First-principles data

We ran r2SCAN meta-GGA on CaSr2O3 (space group P-3m1) and found that its net magnetic moment is 0.00 μB per formula unit. We ran r²SCAN+rVV10 on Cs3VTe3S (space group Pnma) and found that its total spin moment is 0.00 μB/formula unit. We ran HSE06 hybrid DFT on Zr3Fe2Rh (space group P4/mmm) and found that its net magnetisation per formula unit is 2.32 μ_B. We ran PBE+U on V2Mn2InO10 (space group C2/m) (remark: another spin order may be lower) and found that its magnetic moment per formula unit is 7.01 μB. We ran DFT (PBEsol) on FeCrF6 (space group R-3) (remark: not the ground state) and found that its net moment per formula unit is 7.86 μB. When SnFe6LiGe3 (space group R3m) is calculated with DFT (PBE) (remark: another spin order may be lower), the total spin moment per formula unit is 11.79 μB. When Y2PrH6 (space group Immm) is calculated with r²SCANh (remark: 4f moments left out), the net moment is 0.00 μB/formula unit. We ran DFT (PBE) on NbNaO3 (space group Pmc21) and found that its magnetic moment per formula unit is 0.00 μB. When Cu4RbSe3 (space group P4/mmm) is calculated with r2SCAN meta-GGA, the net magnetic moment is 0.00 μB/formula unit. When CoCaS2O8 (space group C2/m) is calculated with BEEF-vdW (remark: other calculations of this phase find no net moment), the total moment μ_tot is 3.0 μB per formula unit. We ran WC on Pd4CeCa3 (space group P4/mmm) (remark: another spin order may be lower) and found that its net magnetisation per formula unit is 0.55 μ_B. We ran r2SCAN meta-GGA on La6AsS5 (space group C2/m) and found that its magnetic moment is 0.00 μB/formula unit. When CdAg3 (space group I4/mmm) is calculated with r2SCAN meta-GGA, the magnetic moment per formula unit is 0.00 μB. When In3Ba9N2 (space group P63/mmc) is calculated with r2SCAN meta-GGA, the magnetic moment per formula unit is 2.23 μB. We ran r²SCAN+rVV10 on Ta2HfTe6 (space group C2/m) and found that its magnetic moment per formula unit is 0.00 μB. We ran r²SCAN+U+rVV10 on PdFeOCl3 (space group P21/m) and found that its net magnetic moment is 0.00 μB per formula unit. We ran DFT-LDA on EuSe (space group Fm-3m) and found that its net magnetisation per formula unit is 6.92 μ_B. We ran HSE06 hybrid DFT on Ge2NbTiO8 (space group C222) (remark: another spin order may be lower) and found that its net moment is 1.00 μB/formula unit. We ran r2SCAN meta-GGA on GaKO2 (space group Cmce) and found that its magnetic moment is 0.00 μB per formula unit. When La3NpO4Cl4 (space group P4mm) is calculated with r²SCAN+U, the net moment is 4.00 μB/formula unit. We ran r²SCANh on foordite Nb2SnO6 and found that its total magnetic moment is 0.00 μB/formula unit. When MoLiCsO4 (space group Pc) is calculated with r²SCAN+U, the magnetic moment is 0.00 μB/formula unit. When BiRbTe2 (space group R-3m) is calculated with DFT (PBE), the net moment per formula unit is 0.00 μB. When Ho5CaIO12 (space group P1) is calculated with DFT (PBE) (remark: 4f moments left out), the magnetic moment is 0.00 μB per formula unit.